With r2SCAN+U+rVV10, we obtain for FePbCl5 (C2/c) an effective hole mass along the crystallographic c axis of 0.23 mₑ, a hole effective mass perpendicular to the bc plane of 4.2 mₑ and a hole effective mass along the b axis of 18 mₑ.

With r2SCAN+rVV10, we obtain for Sr3GeSe4 (Pmm2) a hole eff. mass (a direction) of 0.29 mₑ, an effective hole mass along the crystallographic c axis of 0.90 mₑ and a hole effective mass along the b axis of 26 mₑ.

With r2SCAN+rVV10, we obtain for Tl3BeCl5 (I4/mcm) a hole effective mass m_h* in the (001) plane of 1.4 mₑ and an effective hole mass along the crystallographic c axis of 8.0 mₑ.

Calculations on Cu2SrO3 (Cmmm) with r2SCAN yield a hole eff. mass (a direction) of 0.43 mₑ and a hole effective mass along the b axis of 4.8 mₑ.

With r2SCAN, we obtain for ZnPr2BaO5 (I4/mcm) a hole effective mass m_h* in the (001) plane of 1.5 mₑ and an effective hole mass along the crystallographic c axis of 1.5 mₑ.

Calculations on AuBiF8 (P2_1/m) with r2SCAN+rVV10 yield a m*_h (4° off [101]) of 2.3 mₑ, a hole effective mass along the b axis of 3.9 mₑ and a m*_h (4° off [10−1]) of 38 mₑ.

With r2SCAN, we obtain for RbIO4 (I4_1/a) a hole effective mass m_h* in the (001) plane of 15 mₑ and an effective hole mass along the crystallographic c axis of 25 mₑ.

Calculations on CrTlGe2Cl8 (P-3) with r2SCAN+U+rVV10 yield a hole effective mass m_h* in the (001) plane of 4.1 mₑ and an effective hole mass along the crystallographic c axis of 4.0 mₑ.

Calculations on ZnBeO2 (I-42d) with r2SCAN yield a hole effective mass m_h* in the (001) plane of 2.3 mₑ and an effective hole mass along the crystallographic c axis of 1.5 mₑ.

With r2SCAN, we obtain for YZn3P3 (P63/mmc) a hole effective mass m_h* in the (001) plane of 0.36 mₑ and an effective hole mass along the crystallographic c axis of 0.77 mₑ.

With r2SCAN, we obtain for RuSrF6 (R-3m) a hole effective mass m_h* in the (001) plane of 28 mₑ and an effective hole mass along the crystallographic c axis of 23 mₑ.

Calculations on TiMgN2 (R-3m) with r2SCAN yield a hole effective mass m_h* in the (001) plane of 0.35 mₑ and an effective hole mass along the crystallographic c axis of 2.2 mₑ.